Formula	Symmetry	Theory	MCA constant K from self-consistent r2SCAN calculations [MJ/m³]	E_MCA per magnetic atom (self-consistent r2SCAN+SOC) [meV]
Y-Co compound YCo2	P63/mmc	r²SCAN with spin-orbit coupling, self-consistent	0.25	0.036